Simulation summary

Formula & Space group & Theory & Result \\
\hline
KRbSeTe & P3m1, No. 156 & SOGGA11 & volume of the unit cell 211.2 Å³; number of formula units Z 1 \\
TiNbPt6 & P4/mmm & r²SCAN & cell volume (8 atoms) 123.3 Å³; volume per atom 15.42 Å³ \\
BaCaMgP$_{2}$ & Cmc2$_{1}$, No. 36 & r²SCAN & cell volume 530.6 Å³; number of formula units Z 4 \\
Ag$_{5}$Ca$_{2}$Zn$_{2}$ & P4/mmm, No. 123 & r²SCAN & volume of the unit cell (9 atoms) 181.3 Å³; volume per atom 20.14 Å³ \\